First-principles data

r2SCAN+rVV10 gives Ag2 As1 S4 Tm1 (space group C2, No. 5) a unit cell volume (Z = 2) of 331.4 Å³.
r2SCAN+U+rVV10 gives F4 Ti1 (space group I4/mmm, No. 139) a unit cell volume of 117.7 Å³ and a number of atoms in the cell of 10.
DFT (r2SCAN) predicts that Ru5Al2In (space group Cmmm) has a unit-cell volume (16 atoms) of 230.6 Å³.
DFT (r2SCAN) predicts that Gd2 Rh1 Tl8 (space group P4/mmm, No. 123) has a conventional cell volume of 281.9 Å³ and a number of formula units Z of 1.